{"compound": "CsPbAs", "space_group": "Imm2", "method": "r²SCAN+rVV10", "volume of the unit cell (Z = 4) [Å³]": 453.2}
{"compound": "Ta3Al5 intermetallic", "space_group": "Pmmm", "method": "DFT-r2SCAN", "conventional cell volume [Å³]": 128.8, "number of atoms in the cell": 8}
{"compound": "VPtGa", "space_group": "F-43m", "method": "DFT (LDA)", "cell volume (12 atoms) [Å³]": 192.8}
{"compound": "K4BeAs2 (potassium beryllium arsenide)", "space_group": "R-3m", "method": "DFT-r2SCAN", "unit cell volume (hexagonal axes) [Å³]": 720.9, "number of atoms in the cell": 21}